Calculated properties

Crystal  Space group  Functional  Result
BaPtPuO₆  P3̄1c  r2SCAN  Bader volume averaged over Ba sites 26.4 Å3; Bader volume averaged over Pt sites 12.6 Å3; Bader volume averaged over Pu sites 14.1 Å3; Bader volume averaged over O sites 15.4 Å3
La2Pt3Zn  Fmmm  r2SCAN  Bader volume averaged over La sites 21.0 Å3; Bader volume averaged over Pt sites 25.9 Å3; Bader volume averaged over Zn sites 15.9 Å3
CrPt5Sb  P4/mmm  r2SCAN  Bader volume averaged over Cr sites 9.6 Å3; Bader volume averaged over Pt sites 18.2 Å3; Bader volume averaged over Sb sites 16.9 Å3
Sc5TiGa6  C2/m  r2SCAN  Bader volume averaged over Sc sites 12.2 Å3; Bader volume averaged over Ti sites 13.3 Å3; Bader volume averaged over Ga sites 23.8 Å3
La₃ScIn₄  P4/mmm  r2SCAN  Bader volume averaged over La sites 26.1 Å3; Bader volume averaged over Sc sites 14.0 Å3; Bader volume averaged over In sites 34.2 Å3
AlSeCl  C2/m  r²SCAN+rVV10  Bader volume averaged over Al sites 5.6 Å3; Bader volume averaged over Se sites 38.0 Å3; Bader volume averaged over Cl sites 34.3 Å3
CsNa₂CeI₆  R3  r²SCAN+U  Bader volume averaged over Cs sites 42.0 Å3; Bader volume averaged over Na sites 10.8 Å3; Bader volume averaged over Ce sites 23.1 Å3; Bader volume averaged over I sites 58.8 Å3
KLiYCl₅  C2/c  r²SCAN+rVV10  Bader volume averaged over K sites 22.5 Å3; Bader volume averaged over Li sites 3.7 Å3; Bader volume averaged over Y sites 13.9 Å3; Bader volume averaged over Cl sites 36.1 Å3
Ba₂SrYS₄  P2/m  r²SCAN+rVV10  Bader volume averaged over Ba sites 27.3 Å3; Bader volume averaged over Sr sites 18.4 Å3; Bader volume averaged over Y sites 15.9 Å3; Bader volume averaged over S sites 32.8 Å3
Sr4YTi3O12  Im-3m  r2SCAN  Bader volume averaged over Sr sites 16.6 Å3; Bader volume averaged over Y sites 10.9 Å3; Bader volume averaged over Ti sites 6.7 Å3; Bader volume averaged over O sites 13.6 Å3
TmNiGa4  Cmcm  r2SCAN  Bader volume averaged over Tm sites 15.6 Å3; Bader volume averaged over Ni sites 14.4 Å3; Bader volume averaged over Ga sites 17.1 Å3
CaZrRuO₆  P3̄1c  r2SCAN  Bader volume averaged over Ca sites 12.2 Å3; Bader volume averaged over Zr sites 10.2 Å3; Bader volume averaged over Ru sites 9.3 Å3; Bader volume averaged over O sites 14.5 Å3